| Formula | Symmetry | Theory | Result |
|---|---|---|---|
| Ag2 Au5 Ca4 | P2/m | r2SCAN meta-GGA | energy above hull 68 meV/atom; cohesive energy 3.45 eV/atom; states at Fermi level 0.32 per eV per atom; unenhanced Sommerfeld coefficient 8.4 mJ/(mol K²); density 8.82 g/cm³; formation energy with spin-orbit coupling -0.614 eV/atom |
| Al2 Ni1 Pt2 Zn1 Zr3 | Amm2 | r2SCAN meta-GGA | energy above hull 0.0 meV/atom; cohesive energy 5.55 eV/atom; states at Fermi level 0.54 per eV per atom; unenhanced Sommerfeld coefficient 11.43 mJ/(mol K²); density 9.14 g/cm³; formation energy with spin-orbit coupling -0.915 eV/atom |
| PdAg2Zn6 | P-62m | r2SCAN meta-GGA | energy above hull 86 meV/atom; cohesive energy 2.19 eV/atom; states at Fermi level 0.34 per eV per atom; unenhanced Sommerfeld coefficient 7.29 mJ/(mol K²); density 8.79 g/cm³ |
| Ir1 Mg1 Sr1 Zn1 | R3m | r2SCAN meta-GGA | energy above hull 87 meV/atom; cohesive energy 3.32 eV/atom; states at Fermi level 0.48 per eV per atom; unenhanced Sommerfeld coefficient 4.52 mJ/(mol K²); density 6.49 g/cm³; formation energy with spin-orbit coupling -0.273 eV/atom |